First-principles data

With DFT-HSE06, we obtain for CdMn<sub>3</sub>I<sub>8</sub> in R-3m, no. 166 a theoretical band gap of 2.68 eV. With DFT-r2SCAN, we obtain for BaPt<sub>2</sub>Ge in Pnma, no. 62 a volume-specific absorption cross-section σ<sub>abs</sub>/V of a small sphere in H₂O (400–700 nm) of 18 μm²/μm³ and a volume-specific absorption cross-section σ<sub>abs</sub>/V of a small sphere in H₂O (700–1350 nm) of 4.6 μm²/μm³.